formula & symmetry & method & result \\
\hline
Ti7AlBi2O2 & I4/mmm & r²SCAN & unit cell volume (24 atoms) 395.0 Å³; volume per atom 16.46 Å³ \\
NaBiS$_{2}$ & I4$_{1}$/amd & N12 & cell volume 378.5 Å³; number of atoms in the cell 16; volume per atom 23.66 Å³ \\